Y3MgN in Pm-3m by r²SCAN → mean Bader charge on yttrium atoms 1.17 e, mean Bader charge on magnesium atoms -1.40 e, mean Bader charge on nitrogen atoms -2.10 e
Ba3Pt2Sn7 in Cmmm by r²SCAN → mean Bader charge on barium atoms 1.21 e, mean Bader charge on platinum atoms -1.31 e, mean Bader charge on tin atoms -0.15 e
YMg3Pt2 in C2/m by r²SCAN → mean Bader charge on yttrium atoms 1.74 e, mean Bader charge on magnesium atoms 1.44 e, mean Bader charge on platinum atoms -3.03 e
Zn2(BO3)Br in R-3c by r²SCAN → mean Bader charge on zinc atoms 1.32 e, mean Bader charge on boron atoms 2.42 e, mean Bader charge on oxygen atoms -1.48 e, mean Bader charge on bromine atoms -0.61 e
Rb2NaTl3Cl6 in C2/m by r²SCAN+rVV10 → mean Bader charge on rubidium atoms 0.85 e, mean Bader charge on sodium atoms 0.89 e, mean Bader charge on thallium atoms 0.72 e, mean Bader charge on chlorine atoms -0.79 e
KAg3Br6 in Cmmm by r²SCAN+rVV10 → mean Bader charge on potassium atoms 0.85 e, mean Bader charge on silver atoms 0.62 e, mean Bader charge on bromine atoms -0.45 e
BaAu2In in Pnma by r²SCAN → mean Bader charge on barium atoms 1.34 e, mean Bader charge on gold atoms -0.88 e, mean Bader charge on indium atoms 0.43 e
Pd3Te8 in R-3 by r²SCAN+rVV10 → mean Bader charge on palladium atoms -0.16 e, mean Bader charge on tellurium atoms 0.06 e
Ba3SmInS6 in R-3c by r²SCAN+rVV10 → mean Bader charge on barium atoms 1.49 e, mean Bader charge on samarium atoms 1.92 e, mean Bader charge on indium atoms 1.39 e, mean Bader charge on sulfur atoms -1.30 e
HfAg4 in I4/m by r²SCAN → mean Bader charge on hafnium atoms 1.64 e, mean Bader charge on silver atoms -0.41 e
Cu2CdGeTeSe3 in Cm by r²SCAN+rVV10 → mean Bader charge on copper atoms 0.37 e, mean Bader charge on cadmium atoms 0.74 e, mean Bader charge on germanium atoms 0.82 e, mean Bader charge on tellurium atoms -0.34 e, mean Bader charge on selenium atoms -0.65 e
Ca5MgIn4 in P4/mmm by r²SCAN → mean Bader charge on calcium atoms 1.29 e, mean Bader charge on magnesium atoms -0.86 e, mean Bader charge on indium atoms -1.39 e
TiGa3 in Pm-3m by r²SCAN → mean Bader charge on titanium atoms 1.18 e, mean Bader charge on gallium atoms -0.39 e
MgNi2Al3 in P4/mmm by r²SCAN → mean Bader charge on magnesium atoms 1.49 e, mean Bader charge on nickel atoms -2.00 e, mean Bader charge on aluminum atoms 0.84 e
Ba4PoO6 in R-3c by r²SCAN → mean Bader charge on barium atoms 1.53 e, mean Bader charge on polonium atoms 2.15 e, mean Bader charge on oxygen atoms -1.38 e
La6Sn3O2 in I4/mmm by r²SCAN → mean Bader charge on lanthanum atoms 1.46 e, mean Bader charge on tin atoms -1.97 e, mean Bader charge on oxygen atoms -1.43 e
Cs2LiGeBr5 in Cmc21 by r²SCAN+rVV10 → mean Bader charge on cesium atoms 0.84 e, mean Bader charge on lithium atoms 0.90 e, mean Bader charge on germanium atoms 1.01 e, mean Bader charge on bromine atoms -0.72 e
Cr2Pd9Sn in P4/mmm by r²SCAN → mean Bader charge on chromium atoms 1.02 e, mean Bader charge on palladium atoms -0.33 e, mean Bader charge on tin atoms 0.89 e
La3PtIn11 in P4/mmm by r²SCAN → mean Bader charge on lanthanum atoms 1.23 e, mean Bader charge on platinum atoms -1.33 e, mean Bader charge on indium atoms -0.22 e
elpasolite CLLC by r²SCAN+rVV10 → mean Bader charge on cesium atoms 0.88 e, mean Bader charge on lithium atoms 0.92 e, mean Bader charge on lanthanum atoms 2.08 e, mean Bader charge on chlorine atoms -0.79 e
TiRhAs in Pnma by r²SCAN → mean Bader charge on titanium atoms 1.45 e, mean Bader charge on rhodium atoms -0.66 e, mean Bader charge on arsenic atoms -0.80 e
BaCo2Sn8 in Cccm by r²SCAN → mean Bader charge on barium atoms 1.26 e, mean Bader charge on cobalt atoms -0.51 e, mean Bader charge on tin atoms -0.03 e
HoRh2Ge2 in I4/mmm by r²SCAN → mean Bader charge on holmium atoms 1.69 e, mean Bader charge on rhodium atoms -0.69 e, mean Bader charge on germanium atoms -0.16 e
Rb2SiSeS2 in C2/m by r²SCAN+rVV10 → mean Bader charge on rubidium atoms 0.82 e, mean Bader charge on silicon atoms 2.56 e, mean Bader charge on selenium atoms -1.32 e, mean Bader charge on sulfur atoms -1.44 e
NaPb2MoF8 in P2/m by r²SCAN+U → mean Bader charge on sodium atoms 0.92 e, mean Bader charge on lead atoms 1.63 e, mean Bader charge on molybdenum atoms 2.18 e, mean Bader charge on fluorine atoms -0.79 e
Mg2Au9Zn in P4/mmm by r²SCAN → mean Bader charge on magnesium atoms 1.65 e, mean Bader charge on gold atoms -0.44 e, mean Bader charge on zinc atoms 0.68 e
Zr3VTe8 in C2/m by r²SCAN+rVV10 → mean Bader charge on zirconium atoms 1.74 e, mean Bader charge on vanadium atoms 1.17 e, mean Bader charge on tellurium atoms -0.80 e
Ba6AuN3 in P21/m by r²SCAN+rVV10 → mean Bader charge on barium atoms 1.09 e, mean Bader charge on gold atoms -1.16 e, mean Bader charge on nitrogen atoms -1.79 e
Sr2Ni4InSb3 in P-4m2 by r²SCAN → mean Bader charge on strontium atoms 1.38 e, mean Bader charge on nickel atoms -0.39 e, mean Bader charge on indium atoms 0.14 e, mean Bader charge on antimony atoms -0.44 e
Pt2GaSn in Pnma by r²SCAN → mean Bader charge on platinum atoms -0.87 e, mean Bader charge on gallium atoms 0.79 e, mean Bader charge on tin atoms 0.95 e
Sr2Pd4Ga3Sn in P-4m2 by r²SCAN → mean Bader charge on strontium atoms 1.42 e, mean Bader charge on palladium atoms -0.90 e, mean Bader charge on gallium atoms 0.19 e, mean Bader charge on tin atoms 0.18 e
Cs2TaSeBr5 in I4mm by r²SCAN+rVV10 → mean Bader charge on cesium atoms 0.85 e, mean Bader charge on tantalum atoms 2.17 e, mean Bader charge on selenium atoms -0.75 e, mean Bader charge on bromine atoms -0.62 e